compound & space group & functional & result \\
\hline
Zr$_{5}$O$_{2}$N & #15 & r²SCAN & cell volume 481.0 Å³; number of atoms in the cell 32 \\
AlCuPt$_{2}$ & #47 & r²SCAN & unit cell volume 55.05 Å³; number of atoms in the cell 4 \\
SnAu$_{2}$STe$_{2}$ & #156 & SG4 & unit cell volume 136.5 Å³; number of atoms in the cell 6; volume per atom 22.75 Å³ \\
LuOCl & #59 & r²SCAN+rVV10 & cell volume 122.8 Å³; number of atoms in the cell 6; volume per atom 20.47 Å³ \\